Simulation summary

NaAuIn2 (Cmcm) by r2SCAN -> maximum ρλ over the transport axes 26.7 ×10⁻¹⁶ Ω m²